DFT results

| compound | space group | system | theory | remark | result |
|---|---|---|---|---|---|
| BaCeCo2O6 | P4/mmm | at 4 GPa | GGA-PBEsol | - | dilatation ΔV/V -2.584 % |
| amorphous Al2O3/InP(100) interface | - | - | r2SCAN with dielectric-dependent hybrid r2SCAN band edges | a learned potential made the glass; this method failed its lab check | valence band discontinuity (hole barrier) 3.36 eV; IPE barrier Φe 4.01 eV |
| LaGaSe2 | Pmc21 | - | r2SCAN+rVV10 | - | G 39.6 GPa; E 98.9 GPa; negative ratio of transverse to axial strain 0.25; D_calc 6.17 g cm⁻³; bulk modulus 64.5 GPa; AU 0.33 |
| AlBO3 (aluminium orthoborate) | C2/c | - | HSE | - | calculated smallest direct band-gap energy Eg,dir 8.83 eV |